| Crystal | Symmetry | Method | Result |
|---|---|---|---|
| Mg6In5Bi | Cmmm | r2SCAN meta-GGA | plasma frequency 7.72 eV; rms Fermi velocity 11.9 ×10⁵ m/s; resistivity times mean free path 10.2 ×10⁻¹⁶ Ω m²; lowest plasma frequency 7.03 eV; highest plasma frequency 8.04 eV; resistivity times mean free path along best axis 9.42 ×10⁻¹⁶ Ω m² |
| YbAl3AmO7 | No. 35 | r2SCAN meta-GGA | plasma frequency 0.22 eV; rms Fermi velocity 0.14 ×10⁵ m/s; resistivity times mean free path 151 ×10⁻¹⁶ Ω m²; lowest plasma frequency 0.10 eV; highest plasma frequency 0.29 eV; resistivity times mean free path along best axis 96.6 ×10⁻¹⁶ Ω m² |
| Mn3FeIr4 | Pmmm | r2SCAN meta-GGA | plasma frequency 4.48 eV; rms Fermi velocity 3.94 ×10⁵ m/s; resistivity times mean free path 10.9 ×10⁻¹⁶ Ω m²; lowest plasma frequency 3.95 eV; highest plasma frequency 4.76 eV; resistivity times mean free path along best axis 9.69 ×10⁻¹⁶ Ω m² |
| LaCoAl | No. 62 | r2SCAN meta-GGA | plasma frequency 2.42 eV; rms Fermi velocity 2.53 ×10⁵ m/s; resistivity times mean free path 23.6 ×10⁻¹⁶ Ω m²; lowest plasma frequency 1.95 eV; highest plasma frequency 2.72 eV; resistivity times mean free path along best axis 19.8 ×10⁻¹⁶ Ω m² |
| K3Ag2PdCl9 | No. 164 | r²SCAN+rVV10 | plasma frequency 1.40 eV; rms Fermi velocity 3.27 ×10⁵ m/s; resistivity times mean free path 85.8 ×10⁻¹⁶ Ω m²; lowest plasma frequency 1.38 eV; highest plasma frequency 1.44 eV; resistivity times mean free path along best axis 80.5 ×10⁻¹⁶ Ω m² |
| Co2In9 | P21/c | r2SCAN meta-GGA | plasma frequency 2.84 eV; rms Fermi velocity 4.19 ×10⁵ m/s; resistivity times mean free path 28.0 ×10⁻¹⁶ Ω m²; lowest plasma frequency 2.26 eV; highest plasma frequency 3.24 eV; resistivity times mean free path along best axis 22.6 ×10⁻¹⁶ Ω m² |
| ScRuIrSn | F-43m | r2SCAN meta-GGA | plasma frequency 1.55 eV; rms Fermi velocity 3.79 ×10⁵ m/s; resistivity times mean free path 95.4 ×10⁻¹⁶ Ω m² |
| Eu2Co12P7 | No. 174 | r2SCAN meta-GGA | plasma frequency 1.40 eV; rms Fermi velocity 1.53 ×10⁵ m/s; resistivity times mean free path 43.0 ×10⁻¹⁶ Ω m²; lowest plasma frequency 1.00 eV; highest plasma frequency 1.98 eV; resistivity times mean free path along best axis 23.7 ×10⁻¹⁶ Ω m² |
| La2Cu3Sn6 | Cmcm | r2SCAN meta-GGA | plasma frequency 2.89 eV; rms Fermi velocity 5.16 ×10⁵ m/s; resistivity times mean free path 33.1 ×10⁻¹⁶ Ω m²; lowest plasma frequency 2.13 eV; highest plasma frequency 3.36 eV; resistivity times mean free path along best axis 25.3 ×10⁻¹⁶ Ω m² |
| VNi15Ge4 | No. 123 | r2SCAN meta-GGA | plasma frequency 1.83 eV; rms Fermi velocity 2.54 ×10⁵ m/s; resistivity times mean free path 39.6 ×10⁻¹⁶ Ω m²; lowest plasma frequency 1.34 eV; highest plasma frequency 2.02 eV; resistivity times mean free path along best axis 31.4 ×10⁻¹⁶ Ω m² |
| tetragonal Nb4N3 | - | r2SCAN meta-GGA | plasma frequency 5.50 eV; rms Fermi velocity 6.29 ×10⁵ m/s; resistivity times mean free path 10.7 ×10⁻¹⁶ Ω m²; lowest plasma frequency 4.33 eV; highest plasma frequency 6.00 eV; resistivity times mean free path along best axis 9.49 ×10⁻¹⁶ Ω m² |
| Cr2Mn3C2 | No. 15 | r2SCAN meta-GGA | plasma frequency 1.99 eV; rms Fermi velocity 2.23 ×10⁵ m/s; resistivity times mean free path 29.8 ×10⁻¹⁶ Ω m²; lowest plasma frequency 1.29 eV; highest plasma frequency 2.45 eV; resistivity times mean free path along best axis 21.2 ×10⁻¹⁶ Ω m² |
| MgFe4Al8 | No. 139 | r2SCAN meta-GGA | plasma frequency 4.21 eV; rms Fermi velocity 4.68 ×10⁵ m/s; resistivity times mean free path 14.5 ×10⁻¹⁶ Ω m²; lowest plasma frequency 3.22 eV; highest plasma frequency 4.63 eV; resistivity times mean free path along best axis 12.3 ×10⁻¹⁶ Ω m² |
| Y3Al2Sn4 | No. 12 | r2SCAN meta-GGA | plasma frequency 2.98 eV; rms Fermi velocity 4.99 ×10⁵ m/s; resistivity times mean free path 29.5 ×10⁻¹⁶ Ω m²; lowest plasma frequency 2.66 eV; highest plasma frequency 3.42 eV; resistivity times mean free path along best axis 24.0 ×10⁻¹⁶ Ω m² |
| La4YC10 | No. 69 | r2SCAN meta-GGA | plasma frequency 5.25 eV; rms Fermi velocity 7.45 ×10⁵ m/s; resistivity times mean free path 14.2 ×10⁻¹⁶ Ω m²; lowest plasma frequency 4.53 eV; highest plasma frequency 6.11 eV; resistivity times mean free path along best axis 10.5 ×10⁻¹⁶ Ω m² |
| SrCaNi4Ge2 | No. 187 | r2SCAN meta-GGA | plasma frequency 5.27 eV; rms Fermi velocity 5.91 ×10⁵ m/s; resistivity times mean free path 10.9 ×10⁻¹⁶ Ω m²; lowest plasma frequency 1.75 eV; highest plasma frequency 6.33 eV; resistivity times mean free path along best axis 7.62 ×10⁻¹⁶ Ω m² |
| LaCu2Al | No. 166 | r2SCAN meta-GGA | plasma frequency 4.60 eV; rms Fermi velocity 4.89 ×10⁵ m/s; resistivity times mean free path 13.3 ×10⁻¹⁶ Ω m²; lowest plasma frequency 3.54 eV; highest plasma frequency 5.05 eV; resistivity times mean free path along best axis 12.0 ×10⁻¹⁶ Ω m² |
| YFe2Co2 | I4/mmm | r2SCAN meta-GGA | plasma frequency 4.27 eV; rms Fermi velocity 4.30 ×10⁵ m/s; resistivity times mean free path 13.7 ×10⁻¹⁶ Ω m²; lowest plasma frequency 4.16 eV; highest plasma frequency 4.48 eV; resistivity times mean free path along best axis 12.6 ×10⁻¹⁶ Ω m² |
| Hf6Ga2Al | No. 189 | r2SCAN meta-GGA | plasma frequency 3.34 eV; rms Fermi velocity 3.40 ×10⁵ m/s; resistivity times mean free path 15.8 ×10⁻¹⁶ Ω m²; lowest plasma frequency 1.91 eV; highest plasma frequency 5.12 eV; resistivity times mean free path along best axis 6.79 ×10⁻¹⁶ Ω m² |
| Sc3HfNi4 | I4/mmm | r2SCAN meta-GGA | plasma frequency 5.66 eV; rms Fermi velocity 5.28 ×10⁵ m/s; resistivity times mean free path 8.34 ×10⁻¹⁶ Ω m²; lowest plasma frequency 5.28 eV; highest plasma frequency 5.85 eV; resistivity times mean free path along best axis 7.91 ×10⁻¹⁶ Ω m² |
| Y3Co3Si7 | No. 38 | r2SCAN meta-GGA | plasma frequency 3.43 eV; rms Fermi velocity 4.07 ×10⁵ m/s; resistivity times mean free path 18.0 ×10⁻¹⁶ Ω m²; lowest plasma frequency 2.04 eV; highest plasma frequency 4.05 eV; resistivity times mean free path along best axis 13.2 ×10⁻¹⁶ Ω m² |
| MoCrNi2 | I4/mmm | r2SCAN meta-GGA | plasma frequency 3.06 eV; rms Fermi velocity 2.32 ×10⁵ m/s; resistivity times mean free path 14.1 ×10⁻¹⁶ Ω m²; lowest plasma frequency 2.84 eV; highest plasma frequency 3.16 eV; resistivity times mean free path along best axis 13.6 ×10⁻¹⁶ Ω m² |
| Zr3Ag2Ga4 | No. 12 | r2SCAN meta-GGA | plasma frequency 3.31 eV; rms Fermi velocity 4.19 ×10⁵ m/s; resistivity times mean free path 19.9 ×10⁻¹⁶ Ω m²; lowest plasma frequency 2.69 eV; highest plasma frequency 4.26 eV; resistivity times mean free path along best axis 13.8 ×10⁻¹⁶ Ω m² |
| EuAu5 | P6/mmm | r2SCAN meta-GGA | plasma frequency 5.76 eV; rms Fermi velocity 8.39 ×10⁵ m/s; resistivity times mean free path 13.5 ×10⁻¹⁶ Ω m²; lowest plasma frequency 4.67 eV; highest plasma frequency 7.48 eV; resistivity times mean free path along best axis 8.44 ×10⁻¹⁶ Ω m² |